Computed values

crystal	symmetry	case	functional	remark	result	experiment
KDy(SO$_4$)$_2$·H$_2$O	P2$_1$/c	-	r²SCAN	-	bulk modulus B 42 GPa	-
C2 Mg1 Sc4 Se1	P$\bar{6}$m2	-	r²SCAN	-	bulk modulus B 81.0 GPa	-
Cu3 Sc1 Y1	Cmcm	-	r²SCAN	-	volume 18.0 Å³/atom	-
SnSb4Se7	P21/m	-	r2SCAN+rVV10	-	electron effective mass 0.30 m₀	-
CsCrN2	Fd-3m	-	r2SCAN+DMFT at 600 K, paramagnetic	-	m*/m$_{DFT}$ from DMFT 1.22; DMFT Sommerfeld coefficient per mole of formula units 4.7 mJ/(mol K²); instantaneous local moment (DFT+DMFT) 1.772 μ_B; long-time local moment from DMFT 0.20 μ_B; gap in the paramagnetic DMFT spectral function 0.0 eV	-
Ca1 In3 Zn1	I4mm	-	r²SCAN	-	density of states at the Fermi level 0.18 per eV per atom	-
F8 Li1 Na1 Y2	Cmcm	-	r²SCAN	has imaginary modes; without LO-TO splitting	top zone-centre optical mode 555 cm^-1	-
Sr4Zn2AlSi5	P-6m2	-	r²SCAN	-	V$_{zz}$ at the Zn nucleus 10.2 ×10²¹ V/m²; EFG asymmetry parameter η at the Zn site 0.00; Zn NQCC (absolute value) 30.0 MHz; frequency of the uppermost Zn NQR line 9.00 MHz; V$_{zz}$ at the Al nucleus 0.54 ×10²¹ V/m²; EFG asymmetry parameter η at the Al site 0.00	-
Ag3 Au2 Cu2	Cmmm	-	r²SCAN	-	length of lattice vector a 4.132 Å; lattice parameter b 18.87 Å; lattice constant c 2.832 Å; density ρ 12.71 g/cm³; avg. NN distance r$_{NN}$ 2.630 Å; shortest interatomic contact 2.443 Å	-
Zn2SiO4-III	Pnma	-	DD-r2SCANH with spin-orbit coupling	-	theoretical electronic band gap 6.59 eV	Zn2SiO4 (willemite, R-3): band gap 5.4 eV
KBeF3	P212121	-	r²SCAN	-	constant-volume specific heat (Cv, 298 K) 0.912 J/g·K	-
C13H9FN4O4	P-1	-	r2SCAN+rVV10	-	E$_{form}$ -0.09 eV atom⁻¹	-
O4 Rb2 Tb1 Y1	P$\bar{3}$m1	Zr incorporated on the Y sublattice, at the chemical potential limit most favorable to the defect	r2SCAN with HSE06 band edges	further charges may be stable	formation energy ΔE$_f$ with the Fermi level at the center of the bandgap -0.57 eV	-
Sr$_2$GeSe$_4$(010)/ferroelectric orthorhombic ZrO$_2$(110) interface	-	-	r2SCAN+rVV10	-	W$_{sep}$ 1.11 J/m^2; shortest interfacial contact distance 2.37 Å; dipole potential step across the interface 0.0421 eV	-
Al3 Ba2 F1 O6	P$\bar{1}$	-	r²SCAN	-	elastic stiffness C11 121 GPa; elastic stiffness C12 51.7 GPa; elastic stiffness C13 54.9 GPa; elastic stiffness C22 141 GPa; elastic stiffness C23 53.3 GPa; elastic stiffness C33 166 GPa	-
CaMn3Cl8	R-3m	-	r2SCAN+U+rVV10	-	energy separation to the next valence band of the same spin 0.00 eV	-
Nb1 Ti5 Zn4	P4/mmm	-	r²SCAN	-	theoretical electronic band gap 0.00 eV	-
Pb8Zn(BO3)6	R-3	-	r2SCAN shifted to the HSE06 gap	-	lowest photon energy with direct absorption coefficient α$_{dir}$ ≥ 1 μm⁻¹ 4.19 eV; theoretical optical absorption onset relative to E$_g$ 0.18 eV; lowest photon energy with direct absorption coefficient α$_{dir}$ ≥ 10 μm⁻¹ 4.25 eV; 589 nm absorption coefficient due to k-conserving transitions 0.00 per μm; photovoltaic efficiency limit of a 0.5 μm film from direct optical transitions 0.0 %	-
non-crystalline Al$_{0.36}$Zr$_{0.31}$Hf$_{0.22}$La$_{0.11}$O$_{1.59}$N$_{0.12}$	-	-	r2SCAN+rVV10	a learned potential made the glass	density ρ 5.890 g/cm³; Young's modulus 135.979 GPa; cation coordination number (mean) 5.732; bond length (mean) 2.095 Å; formation energy per atom -3.395 eV atom⁻¹	-
Hf3 P4 V1	P3m1	-	r²SCAN	-	V$_{zz}$ at the V nucleus 2.42 ×10²¹ V/m²; EFG asymmetry parameter η at the V site 0.60; V NQCC (absolute value) 3.05 MHz; frequency of the uppermost V NQR line 0.628 MHz	-
Al2 Ga1 N1 P2	P3m1	(0001) in-plane biaxial strain of -1%	HSE06	doubtful: the cell may not be fully relaxed	lattice constant c 9.050 Å; lattice strain Δd/d$_0$ of the (0001) planes 0.510 %	-
CaAg2InF8	P2/m	-	r²SCAN	-	V$_{zz}$ at the In nucleus 9.14 ×10²¹ V/m²; EFG asymmetry parameter η at the In site 0.96; In NQCC (absolute value) 171 MHz; frequency of the uppermost In NQR line 26.2 MHz	-
Ag2 S1	I4$_1$32	-	HSE06	-	theoretical smallest valence-to-conduction band separation at the same k-point 0.82 eV	Ag2 S1 (P21/c): band gap 1.14 eV
Ce1 I1 O2 Sr1	Cmcm	-	r2SCAN+U	-	5p orbital population per I atom (occupied states) 5.6; centre of gravity of the occupied I 5p states with respect to the top of the valence band -4.38 eV	-
Co1 Cu6 Pd5	Immm	-	r²SCAN	-	density of states at the Fermi level 0.28 per eV per atom	-
Cd1 Cs2 K2 P2	R$\bar{3}$m	-	r²SCAN	-	theoretical electronic band gap 1.03 eV	-
Ge1 Mn2 Ti1	Fm$\bar{3}$m	-	r²SCAN	-	bulk modulus B 95 GPa	-
hcp Ar	P63/mmc	-	HISS	-	electron effective mass 0.60 m₀	Ar (solid, Fm-3m): electron mass 0.5 m_e (from Wannier series of Xe impurity, impurity exciton spectra)
Al1 Ga1 S3	Cmc2$_1$	atomically thin sheet, 2-layer	r2SCAN+D3(BJ)	-	cleavage energy E$_{cl}$ 0.32 J/m^2	-
La4Sb3Bi	I4/mmm	Si substituting for Sb (site 2 of 2), 1 in 12	HSE06	-	average DOS within approximately ±0.4 eV of the Fermi level 0.244 states/eV per atom	-
(111) Cs1 In1 Pt2 surface	C2/c	-	r²SCAN	-	E$_{surf}$ 0.11 J/m^2	-
Hf6 N5	C2/m	-	r²SCAN	-	elastic stiffness C11 426 GPa; elastic stiffness C12 152 GPa; elastic stiffness C13 171 GPa; elastic stiffness C22 426 GPa; elastic stiffness C23 170 GPa; elastic stiffness C33 413 GPa	-